Simulation summary

When LaInSn2Cl8 (P-1) is calculated with r²SCAN+rVV10, the 5s orbital population per Sn atom (occupied states) is 1.9, the occupied Sn 5s band center relative to the valence band maximum is -4.70 eV, the 5p orbital population per Sn atom (occupied states) is 1.4, the 3p orbital population per Cl atom (occupied states) is 5.4 and the occupied Cl 3p band center relative to the valence band maximum is -2.72 eV.